We ran r²SCAN+rVV10 on C12H24Br2CaN6O7 (C2, No. 5) and found that its me* is 2.10 m₀.